Calculated properties

SrCuRhS3 [#162] (elements: metals) was studied in r²SCAN, where its ΔE for the lowest-energy site swap of two unlike atoms equals 1.69 eV. Within r²SCAN, Ca2Mg2As3 [#12] (elements: metals) is found to have a ΔE for the lowest-energy site swap of two unlike atoms of 1.57 eV. Within r2SCAN+U, Cr2Ti2O7 [#7] is found to have a ΔE for the lowest-energy site swap of two unlike atoms of -0.06 eV. beta-MoGe2 [I4/mmm] (elements: metals) was studied in r²SCAN, where its ΔE for the lowest-energy site swap of two unlike atoms equals 4.57 eV. Within r²SCAN, Er3Pt [#62] (elements: metals) is found to have a ΔE for the lowest-energy site swap of two unlike atoms of 3.07 eV. YPd [#63] (elements: metals) was studied in r²SCAN (remark: another defect is cheaper), where its ΔE for the lowest-energy site swap of two unlike atoms equals 4.89 eV. Within r2SCAN+rVV10, Ag2GaBS4 [#82] is found to have a ΔE for the lowest-energy site swap of two unlike atoms of 0.50 eV. Within r²SCAN, La2Si3 [P-1] (remark: another defect is cheaper) is found to have a ΔE for the lowest-energy site swap of two unlike atoms of 2.45 eV. MnAs2O6 [P-31m] was studied in r2SCAN+U, where its ΔE for the lowest-energy site swap of two unlike atoms equals 2.36 eV. Within HSE06, Mg38GeO40 [#6] (elements: metals) is found to have a ΔE for the lowest-energy site swap of two unlike atoms of 0.17 eV. TiNiOs [#194] was studied in r²SCAN, where its ΔE for the lowest-energy site swap of two unlike atoms equals 1.40 eV. Within r2SCAN+rVV10, PtTe5 [#10] is found to have a ΔE for the lowest-energy site swap of two unlike atoms of 0.98 eV.